| Crystal | Space group | System | Functional | Result |
|---|---|---|---|---|
| hexagonal Ni2Co3Y | P6/mmm | - | DFT (r2SCAN) | unscreened free-carrier plasma energy ħω_p 4.39 eV; lowest principal unscreened plasma frequency 4.25 eV; energy of the lowest plasmon mode 8.73 eV; −ε_1/ε_2 at 633 nm 0.26; solar absorptivity of the opaque material 35 %; light transmittance τ_v of a 10 nm layer 20 % |
| monoclinic Ca4SiN4 (11-2) | P2_1/c | - | DFT (r2SCAN) | E_surf 1.06 J m⁻² |
| Hf3TiO8 | I-42m | interstitial Hf | hybrid DFT (HSE06) | (+4/+3) charge transition level above the VBM 3.64 eV; (+4/+3) charge transition level below the CBM 1.52 eV |
| orthorhombic BeSiN2 | Pna2_1 | native silicon interstitial | hybrid DFT (HSE06) | (−1/−2) charge transition level above the VBM 5.54 eV; (−1/−2) charge transition level below the CBM 0.96 eV |